Computed values

r2SCAN+rVV10 predicts that amorphous Hf87Zr13 oxynitride with 6% N (remark: a learned potential made the glass) has a harmonic phonon specific heat at 100 K of 0.118 J/(g K), a harmonic phonon specific heat at 150 K of 0.176 J/(g K), a harmonic phonon specific heat at 200 K of 0.221 J/(g K), a harmonic phonon specific heat at 250 K of 0.256 J/(g K), a harmonic phonon specific heat at 300 K of 0.281 J/(g K) and a harmonic phonon specific heat at 400 K of 0.313 J/(g K).
r2SCAN+rVV10 gives silicon-antimony-tellurium-selenium glass (19 at.% Si, 43 at.% Sb, 10 at.% Te and 28 at.% Se) (remark: a learned potential made the glass) a harmonic phonon specific heat at 500 K of 0.263 J/(g K) and a harmonic phonon specific heat at 600 K of 0.265 J/(g K).
r2SCAN+rVV10 predicts that amorphous Si62Al38 oxynitride with 15% N (remark: a learned potential made the glass; the cells have voids) has a harmonic phonon specific heat at 100 K of 0.236 J/(g K), a harmonic phonon specific heat at 150 K of 0.396 J/(g K), a harmonic phonon specific heat at 200 K of 0.534 J/(g K), a harmonic phonon specific heat at 250 K of 0.650 J/(g K), a harmonic phonon specific heat at 300 K of 0.747 J/(g K) and a harmonic phonon specific heat at 400 K of 0.890 J/(g K).
r2SCAN+rVV10 predicts that amorphous Ge6Te59Se35 (remark: a learned potential made the glass) has a harmonic phonon specific heat at 100 K of 0.186 J/(g K), a harmonic phonon specific heat at 150 K of 0.208 J/(g K), a harmonic phonon specific heat at 200 K of 0.218 J/(g K), a harmonic phonon specific heat at 250 K of 0.223 J/(g K), a harmonic phonon specific heat at 300 K of 0.226 J/(g K) and a harmonic phonon specific heat at 400 K of 0.228 J/(g K).
r2SCAN+rVV10 predicts that amorphous Zn67Ga26In7 oxide (remark: a learned potential made the glass) has a harmonic phonon specific heat at 100 K of 0.226 J/(g K), a harmonic phonon specific heat at 150 K of 0.320 J/(g K), a harmonic phonon specific heat at 200 K of 0.391 J/(g K), a harmonic phonon specific heat at 250 K of 0.443 J/(g K), a harmonic phonon specific heat at 300 K of 0.480 J/(g K) and a harmonic phonon specific heat at 400 K of 0.527 J/(g K).
r2SCAN+rVV10 gives Si38.2Zr3.3O9.4N49.1 glass (remark: a learned potential made the glass) a harmonic phonon specific heat at 500 K of 0.875 J/(g K) and a harmonic phonon specific heat at 600 K of 0.938 J/(g K).
r2SCAN+rVV10 predicts that Si0.814N0.186:H glass (30 at.% H, density 2.088 g/cm³) (remark: a learned potential made the glass) has a harmonic phonon specific heat at 100 K of 0.300 J/(g K), a harmonic phonon specific heat at 150 K of 0.477 J/(g K), a harmonic phonon specific heat at 200 K of 0.626 J/(g K), a harmonic phonon specific heat at 250 K of 0.745 J/(g K), a harmonic phonon specific heat at 300 K of 0.839 J/(g K) and a harmonic phonon specific heat at 400 K of 0.970 J/(g K).
r2SCAN+rVV10 gives germanium-silicon-selenium glass (28 at.% Ge, 23 at.% Si and 49 at.% Se) (remark: a learned potential made the glass) a harmonic phonon specific heat at 500 K of 0.367 J/(g K) and a harmonic phonon specific heat at 600 K of 0.371 J/(g K).
r2SCAN+rVV10 gives Si27.3La14.7O20.3N37.7 glass (remark: a learned potential made the glass) a harmonic phonon specific heat at 500 K of 0.562 J/(g K) and a harmonic phonon specific heat at 600 K of 0.592 J/(g K).
r2SCAN+rVV10 gives B26.5Li16.3Al3.7O53.5 glass (remark: a learned potential made the glass) a harmonic phonon specific heat at 100 K of 0.372 J/(g K), a harmonic phonon specific heat at 150 K of 0.582 J/(g K), a harmonic phonon specific heat at 200 K of 0.765 J/(g K), a harmonic phonon specific heat at 250 K of 0.920 J/(g K), a harmonic phonon specific heat at 300 K of 1.05 J/(g K) and a harmonic phonon specific heat at 400 K of 1.25 J/(g K).
DFT (r2SCAN) gives cobalt-zirconium-silicon glass (78 at.% Co, 11 at.% Zr and 11 at.% Si) (remark: a learned potential made the glass) a harmonic phonon specific heat at 100 K of 0.233 J/(g K), a harmonic phonon specific heat at 150 K of 0.311 J/(g K), a harmonic phonon specific heat at 200 K of 0.352 J/(g K), a harmonic phonon specific heat at 250 K of 0.374 J/(g K), a harmonic phonon specific heat at 300 K of 0.388 J/(g K) and a harmonic phonon specific heat at 400 K of 0.402 J/(g K).
r2SCAN+rVV10 gives amorphous Sn29In28Zn25Ga18 oxide (remark: a learned potential made the glass) a harmonic phonon specific heat at 500 K of 0.473 J/(g K) and a harmonic phonon specific heat at 600 K of 0.488 J/(g K).
r2SCAN+rVV10 gives amorphous Si79B13Mg8 oxynitride with 59% N (remark: a learned potential made the glass) a harmonic phonon specific heat at 500 K of 0.997 J/(g K) and a harmonic phonon specific heat at 600 K of 1.07 J/(g K).
r2SCAN+rVV10 gives Si24.3Y8.6Sr2.9O64.3 glass (remark: a learned potential made the glass) a harmonic phonon specific heat at 100 K of 0.237 J/(g K), a harmonic phonon specific heat at 150 K of 0.357 J/(g K), a harmonic phonon specific heat at 200 K of 0.454 J/(g K), a harmonic phonon specific heat at 250 K of 0.532 J/(g K), a harmonic phonon specific heat at 300 K of 0.595 J/(g K) and a harmonic phonon specific heat at 400 K of 0.689 J/(g K).
r2SCAN+rVV10 predicts that germanium-tellurium-selenium glass (11 at.% Ge, 23 at.% Te and 66 at.% Se) (remark: a learned potential made the glass) has a harmonic phonon specific heat at 500 K of 0.274 J/(g K) and a harmonic phonon specific heat at 600 K of 0.276 J/(g K).
r2SCAN+rVV10 predicts that In12.8Sn12.1Si10.6O64.5 glass (remark: a learned potential made the glass) has a harmonic phonon specific heat at 100 K of 0.178 J/(g K), a harmonic phonon specific heat at 150 K of 0.262 J/(g K), a harmonic phonon specific heat at 200 K of 0.329 J/(g K), a harmonic phonon specific heat at 250 K of 0.381 J/(g K), a harmonic phonon specific heat at 300 K of 0.421 J/(g K) and a harmonic phonon specific heat at 400 K of 0.476 J/(g K).